DFT (PBEsol) predicts that Fe₂Si₃Ti [Cmmm] has a cell volume V (Z = 2) of 164.7 Å³ and a volume per atom of 13.73 Å³.